DFT results

Crystal; Symmetry; System; Theory; Remark; Result
Ag2In2Te3Se; C2; free carriers (electrons); r2SCAN + spin-orbit coupling; The undoped crystal's own electrons and holes change the coefficient by 10 μV/K or more up to 10¹⁸ per cm³ at 900 K, and the second set's often at heavier doping and lower temperature too. Those values hang on the gap, and on giving electrons and holes the same relaxation time. r2SCAN usually makes a gap too narrow. HSE06 gives these bands a gap of 0.79 eV; "thermoelectric power at 900 K and a carrier density of 1e+18 cm⁻³ -203 μV K⁻¹; thermoelectric power at 900 K and a carrier density of 1e+19 cm⁻³ -147 μV K⁻¹"
NaBaBi; P-62m; free carriers (electrons); r2SCAN + spin-orbit coupling; The undoped crystal's own electrons and holes change the coefficient by 10 μV/K or more up to 10¹⁸ per cm³ at 900 K, and the second set's often at heavier doping and lower temperature too. Those values hang on the gap, and on giving electrons and holes the same relaxation time. r2SCAN usually makes a gap too narrow. HSE06 gives these bands a gap of 0.47 eV; "thermoelectric power at 900 K and a carrier density of 1e+18 cm⁻³ -326 μV K⁻¹; thermoelectric power at 900 K and a carrier density of 1e+19 cm⁻³ -297 μV K⁻¹; thermoelectric power at 900 K and a carrier density of 1e+20 cm⁻³ -166 μV K⁻¹"
InAlN2; Pmc2_1; free carriers (electrons); HSE06 + spin-orbit coupling; -; "thermoelectric power at 900 K and a carrier density of 1e+18 cm⁻³ -445 μV K⁻¹; thermoelectric power at 900 K and a carrier density of 1e+19 cm⁻³ -252 μV K⁻¹; thermoelectric power at 900 K and a carrier density of 1e+20 cm⁻³ -95 μV K⁻¹"
YAg3Se3; R-3; free carriers (electrons); HSE06 + spin-orbit coupling; -; "thermoelectric power at 900 K and a carrier density of 1e+18 cm⁻³ -421 μV K⁻¹; thermoelectric power at 900 K and a carrier density of 1e+19 cm⁻³ -231 μV K⁻¹; thermoelectric power at 900 K and a carrier density of 1e+20 cm⁻³ -87 μV K⁻¹"
LaTeCl; P4/nmm; p-type carriers; r2SCAN + spin-orbit coupling; The undoped crystal's own electrons and holes change the coefficient by 10 μV/K or more up to 10¹⁹ per cm³ at 900 K, and the second set's often at heavier doping and lower temperature too. Those values hang on the gap, and on giving electrons and holes the same relaxation time. r2SCAN usually makes a gap too narrow. HSE06 gives these bands a gap of 0.89 eV; "thermoelectric power at 900 K and a carrier density of 1e+18 cm⁻³ 141 μV K⁻¹; thermoelectric power at 900 K and a carrier density of 1e+19 cm⁻³ 432 μV K⁻¹; thermoelectric power at 900 K and a carrier density of 1e+20 cm⁻³ 257 μV K⁻¹; thermoelectric power at 900 K and a carrier density of 1e+21 cm⁻³ 97 μV K⁻¹"
CaMgSiO4 olivine; -; free carriers (electrons); HSE06 + spin-orbit coupling; -; "thermoelectric power at 900 K and a carrier density of 1e+18 cm⁻³ -537 μV K⁻¹; thermoelectric power at 900 K and a carrier density of 1e+19 cm⁻³ -340 μV K⁻¹; thermoelectric power at 900 K and a carrier density of 1e+20 cm⁻³ -158 μV K⁻¹"